First-principles data

r2SCAN+rVV10 predicts that amorphous (MgO)0.625(Al2O3)0.25(SiO2)0.125 (remark: a learned potential made the glass; this method failed its lab check; its conductivities tend to be low) has a thermal conductivity at 100 K from Allen-Feldman theory of 0.608 W m-1 K-1, a thermal conductivity at 150 K from Allen-Feldman theory of 0.928 W m-1 K-1, a thermal conductivity at 200 K from Allen-Feldman theory of 1.15 W m-1 K-1, a thermal conductivity at 250 K from Allen-Feldman theory of 1.31 W m-1 K-1, a thermal conductivity at 400 K from Allen-Feldman theory of 1.56 W m-1 K-1 and a thermal conductivity at 500 K from Allen-Feldman theory of 1.64 W m-1 K-1. r2SCAN+rVV10 predicts that amorphous Ge30As34Te36 (at.%) (remark: a learned potential made the glass; this method failed its lab check; its conductivities tend to be low) has a thermal conductivity at 100 K from Allen-Feldman theory of 0.139 W m-1 K-1, a thermal conductivity at 150 K from Allen-Feldman theory of 0.146 W m-1 K-1, a thermal conductivity at 200 K from Allen-Feldman theory of 0.149 W m-1 K-1, a thermal conductivity at 250 K from Allen-Feldman theory of 0.151 W m-1 K-1, a thermal conductivity at 400 K from Allen-Feldman theory of 0.152 W m-1 K-1 and a thermal conductivity at 500 K from Allen-Feldman theory of 0.153 W m-1 K-1. r2SCAN+rVV10 gives amorphous (La2O3)0.493(BaO)0.507 (remark: a learned potential made the glass; this method failed its lab check; its conductivities tend to be low) a thermal conductivity at 100 K from Allen-Feldman theory of 0.395 W m-1 K-1, a thermal conductivity at 150 K from Allen-Feldman theory of 0.493 W m-1 K-1, a thermal conductivity at 200 K from Allen-Feldman theory of 0.550 W m-1 K-1, a thermal conductivity at 250 K from Allen-Feldman theory of 0.585 W m-1 K-1, a thermal conductivity at 400 K from Allen-Feldman theory of 0.632 W m-1 K-1 and a thermal conductivity at 500 K from Allen-Feldman theory of 0.644 W m-1 K-1. r2SCAN+rVV10 predicts that amorphous Hf62Y20Mg18 oxynitride with 30% N (remark: a learned potential made the glass; this method failed its lab check; its conductivities tend to be low) has a thermal conductivity at 100 K from Allen-Feldman theory of 0.392 W m-1 K-1, a thermal conductivity at 150 K from Allen-Feldman theory of 0.539 W m-1 K-1, a thermal conductivity at 200 K from Allen-Feldman theory of 0.649 W m-1 K-1, a thermal conductivity at 250 K from Allen-Feldman theory of 0.728 W m-1 K-1, a thermal conductivity at 400 K from Allen-Feldman theory of 0.854 W m-1 K-1 and a thermal conductivity at 500 K from Allen-Feldman theory of 0.892 W m-1 K-1. r2SCAN+rVV10 gives amorphous (SnO2)0.548(ZnO)0.376(In2O3)0.075 (remark: a learned potential made the glass; this method failed its lab check; its conductivities tend to be low) a thermal conductivity at 100 K from Allen-Feldman theory of 0.436 W m-1 K-1, a thermal conductivity at 150 K from Allen-Feldman theory of 0.578 W m-1 K-1, a thermal conductivity at 200 K from Allen-Feldman theory of 0.677 W m-1 K-1, a thermal conductivity at 250 K from Allen-Feldman theory of 0.746 W m-1 K-1, a thermal conductivity at 400 K from Allen-Feldman theory of 0.853 W m-1 K-1 and a thermal conductivity at 500 K from Allen-Feldman theory of 0.885 W m-1 K-1. r2SCAN+rVV10 predicts that amorphous (Ga2O3)0.653(GeO2)0.347 (remark: a learned potential made the glass; this method failed its lab check; its conductivities tend to be low) has a thermal conductivity at 600 K from Allen-Feldman theory of 0.957 W m-1 K-1. r2SCAN+rVV10 predicts that amorphous Si0.54Zr0.25Al0.21O0.74N0.77 (remark: a learned potential made the glass; this method failed its lab check; its conductivities tend to be low) has a thermal conductivity at 100 K from Allen-Feldman theory of 0.422 W m-1 K-1, a thermal conductivity at 150 K from Allen-Feldman theory of 0.630 W m-1 K-1, a thermal conductivity at 200 K from Allen-Feldman theory of 0.786 W m-1 K-1, a thermal conductivity at 250 K from Allen-Feldman theory of 0.902 W m-1 K-1, a thermal conductivity at 400 K from Allen-Feldman theory of 1.11 W m-1 K-1 and a thermal conductivity at 500 K from Allen-Feldman theory of 1.18 W m-1 K-1. r2SCAN+rVV10 gives amorphous Al0.86La0.08Y0.06O0.913N0.391 (remark: a learned potential made the glass; this method failed its lab check; its conductivities tend to be low) a thermal conductivity at 100 K from Allen-Feldman theory of 0.438 W m-1 K-1, a thermal conductivity at 150 K from Allen-Feldman theory of 0.694 W m-1 K-1, a thermal conductivity at 200 K from Allen-Feldman theory of 0.889 W m-1 K-1, a thermal conductivity at 250 K from Allen-Feldman theory of 1.03 W m-1 K-1, a thermal conductivity at 400 K from Allen-Feldman theory of 1.28 W m-1 K-1 and a thermal conductivity at 500 K from Allen-Feldman theory of 1.35 W m-1 K-1. r2SCAN+rVV10 gives amorphous Ge43Si21S36 (at.%) (remark: a learned potential made the glass; this method failed its lab check; its conductivities tend to be low) a thermal conductivity at 600 K from Allen-Feldman theory of 0.288 W m-1 K-1. r2SCAN+rVV10 gives amorphous (In2O3)0.613(SiO2)0.21(SnO2)0.097(WO3)0.081 (remark: a learned potential made the glass; this method failed its lab check; its conductivities tend to be low) a thermal conductivity at 100 K from Allen-Feldman theory of 0.406 W m-1 K-1, a thermal conductivity at 150 K from Allen-Feldman theory of 0.523 W m-1 K-1, a thermal conductivity at 200 K from Allen-Feldman theory of 0.602 W m-1 K-1, a thermal conductivity at 250 K from Allen-Feldman theory of 0.656 W m-1 K-1, a thermal conductivity at 400 K from Allen-Feldman theory of 0.740 W m-1 K-1 and a thermal conductivity at 500 K from Allen-Feldman theory of 0.765 W m-1 K-1. r2SCAN+rVV10 gives amorphous Hf0.76Al0.14Si0.05Zr0.05O1.11N0.547 (remark: a learned potential made the glass; this method failed its lab check; its conductivities tend to be low) a thermal conductivity at 600 K from Allen-Feldman theory of 0.958 W m-1 K-1.